rhombohedral Ga2HfSe4 [R3m] by the study of doping limits (r2SCAN+rVV10, against HSE06's band edges) => n-type pinning energy below the CBM -1.28 eV